r2SCAN+D3(BJ) gives TiN2O6F2 [P-3] a unit cell volume (Z = 1) of 121.3 Å³.
PET-OMat-S (machine-learned potential) predicts that InSb2Te [P-1] has a unit cell volume (Z = 2) of 251.3 Å³.
r²SCAN gives the calcium phosphide Ca3P [Pnma] a unit cell volume of 496.2 Å³, a number of formula units Z of 4 and a volume per atom of 31.01 Å³.
MACE-MPA-0 (machine-learned potential) gives MgIr8 intermetallic [I4/mmm] a unit cell volume (Z = 2) of 260.8 Å³.
r²SCAN predicts that the calcium copper silicide Ca2CuSi [P2_1/m] has a unit cell volume of 193.6 Å³ and a number of formula units Z of 2.
PET-MAD-S 1.6 (machine-learned potential) gives zinc-blende indium phosphide a unit cell volume of 205.7 Å³ and a number of formula units Z of 4.
r²SCAN gives Rb2Ca8Si3As2 [R-3m] a unit cell volume (hexagonal axes) of 1470 Å³ and a number of atoms in the cell of 45.
LDA gives CSi3 [P3m1] a unit cell volume (Z = 1) of 56.59 Å³ and a volume per atom of 14.15 Å³.
HSE06 gives chalcopyrite silver gallium telluride a unit cell volume of 493.6 Å³ and a number of formula units Z of 4.
r2SCAN+U predicts that romanechite-type Na2Mn5O10 has a unit cell volume (34 atoms) of 379.8 Å³.
HSE06 gives Cd2Pb2PAs3 [C2] a unit cell volume (16 atoms) of 465.7 Å³.
SevenNet-l3i5 (machine-learned potential) gives Ir8Ni intermetallic [I4/mmm] a unit cell volume (Z = 2) of 256.7 Å³.